HSE06 with r²SCAN's spin-orbit shift predicts that a BiITe/BiTeI heterobilayer has a calculated band gap of the bottom layer of 1.17 eV and a calculated band gap of the top layer of 1.17 eV.
HSE06 with r²SCAN's spin-orbit shift gives a GeI2/MoS2 heterobilayer a calculated band gap of the bottom layer of 2.074 eV and a calculated band gap of the top layer of 2.665 eV.
HSE06 with r²SCAN's spin-orbit shift predicts that an In2Se3-oct/GeSe heterobilayer (remark: unreliable, as it has next to no gap) has a calculated band gap of the bottom layer of 1.82 eV and a calculated band gap of the top layer of 1.50 eV.
HSE06 with r²SCAN's spin-orbit shift gives a LaOCl/Bi2Se3 heterobilayer a calculated band gap of the bottom layer of 0.915 eV and a calculated band gap of the top layer of 5.90 eV.
HSE06 with r²SCAN's spin-orbit shift predicts that a PtSe2/HgI2 heterobilayer has a calculated band gap of the bottom layer of 2.56 eV and a calculated band gap of the top layer of 1.74 eV.
HSE06 with r²SCAN's spin-orbit shift gives SnO on MoTeS a calculated band gap of the bottom layer of 1.49 eV and a calculated band gap of the top layer of 3.96 eV.
HSE06 with r²SCAN's spin-orbit shift gives MoSi2N4 on HfNCl a calculated band gap of the bottom layer of 3.373 eV and a calculated band gap of the top layer of 2.396 eV.
HSE06 with r²SCAN's spin-orbit shift predicts that a MoO3/BiOBr heterobilayer has a calculated band gap of the bottom layer of 3.08 eV and a calculated band gap of the top layer of 3.04 eV.